DFT results

When MgZnSe2 in P3m1 (-2% uniaxial strain along [0001]) is calculated with B1WC, the calculated minimum direct energy gap is 2.573 eV.
When CsPbCuF$_{6}$ in Imma is calculated with r²SCAN, the volume is 17.6 Å3/atom.
We ran r2SCAN+rVV10 on the bcc Li(111)/trigonal TiSe$_{2}$(0001) interface and found that its separation work is 1.79 J/m2, its shortest nearest-neighbour distance across the interface is 2.36 Å and its contact potential difference is -2.60 eV.
When Ag$_{3}$Au$_{2}$In in C2/c is calculated with r²SCAN, the electronic density of states at the Fermi level N(E$_{F}$) is 0.30 per eV per atom.
We ran r2SCAN with HSE06 band edges on the Ti self-interstitial in strontium titanate in R$\bar{3}$c (remark: further charges may be stable; By its imaginary polar vibration the perfect crystal would distort at 0 K, and these numbers are for the undistorted form) and found that its no-phonon line energy for hole trapping by the defect in charge state +3 is 2.67 eV, its reorganization energy for hole capture by the q = +3 defect is 0.78 eV, its mean phonon energy ħω for hole capture at q = +3 is 61 meV, its lower bound to the Huang-Rhys S factor for hole capture at a centre in charge state +3 is 12.7, its classical hole capture barrier from the configuration coordinate diagram (initial charge +3) is 1.15 eV and its emission peak energy for radiative hole capture in charge state +3 is 1.89 eV.
We ran r2SCAN+rVV10 on GeAsTeSe glass (atomic ratio Ge:As:Te:Se = 50:14:26:10) (remark: a learned potential made the glass; its conductivities tend to be high) and found that its Cahill-Pohl minimum thermal conductivity at 300 K is 0.36 W/(m K), its high-temperature k$_{min}$ from the Cahill model is 0.37 W/(m K), its longitudinal elastic wave speed is 2.90 km s⁻¹ and its v$_{T}$ is 1.63 km s⁻¹.
We ran r2SCAN+rVV10 shifted to the HSE06 gap on C3H10CdNO7P in Cc, no. 9 and found that its refractive index along the a axis at 589 nm is 1.62, its refractive index along the b axis at 589 nm is 1.65 and its index of refraction at 589 nm for light polarized perpendicular to the ab-plane is 1.66.
We ran r2SCAN+rVV10 shifted to the HSE06 gap on KGdBeSe$_{3}$ in Cmcm and found that its energy at which direct absorption first reaches 1 per micrometre is 3.07 eV, its calculated offset of the absorption onset above the band gap is 0.18 eV, its energy at which direct absorption first reaches 10 per micrometre is 3.43 eV, its α$_{direct}$ at λ = 589 nm is 0.00 per μm and its theoretical maximum power conversion efficiency of a 0.5 μm thick solar cell from direct absorption is 3.5 %.
When Ni3P2 in P4/mbm (at 6 GPa) is calculated with HSE06, the DOS near E$_{F}$ (about ±0.2 eV) is 0.172 states/eV per atom.
When an O-site vacancy next to substitutional N on the O site in bixbyite yttrium oxide is calculated with HSE06 (remark: N_O–v_O(+6) has rearranged away from the named sites; N_O–v_O(+6) may not be converged), the complex binding energy (energy cost of separating the pair) for Fermi level at the host's own trapped hole's level is -2.26 eV.
When the hexagonal WC(10$\bar{1}$0)/α-MoB(001) interface is calculated with r2SCAN+rVV10, the separation work is 4.84 J/m2, the shortest nearest-neighbour distance across the interface is 1.63 Å and the contact potential difference is 0.940 eV.
We ran r2SCAN+U on Tl3UI7 in P1 and found that its Bader volume averaged over Tl sites is 35.2 Å3, its Bader volume averaged over U sites is 22.6 Å3 and its Bader volume averaged over I sites is 49.5 Å3.
We ran r²SCAN on Rb2Cu3ZnF12 in R-3m and found that its magnetisation μ$_{0M}$ is 0.070 T and its spin polarization P at the Fermi energy is 52 %.
We ran r²SCAN on BaSr$_{2}$La$_{9}$Cu$_{6}$N$_{12}$ in Amm2 and found that its energy above the lowest-energy combination of other phases is 29 meV per atom, its cohesive energy (E$_{coh}$) is 5.11 eV per atom and its D(E$_{F}$) is 0.19 per eV per atom.
We ran r2SCAN+rVV10 on Y7PdBr12 in R-3 and found that its m$_{e}$* (DOS) is 3.4 mₑ, its effective density of states at the conduction band edge at 300 K is 1.6e+20 cm^-3, its CB1–CB2 separation within the CBM spin channel is 0.03 eV, its effective mass (holes) is 4.0 mₑ, its DOS effective mass m*$_{DOS}$ (holes) is 4.1 mₑ and its valence band effective density of states N$_{v}$ at 300 K is 2.1e+20 cm^-3.
When In$_{3}$Al$_{2}$As$_{2}$Bi$_{3}$ in Imm2 is calculated with GGA-PBEsol, the volume is 31.4 Å3/atom.